r2SCAN run on Cu3Pt4Ge in I4/mmm, (114) slab finished: H2O adsorption energy (r2SCAN) = -0.46 eV, NH3 adsorption energy (r2SCAN) = -0.85 eV, E_ads(H2O) − E_ads(NH3) (r2SCAN) = 0.39 eV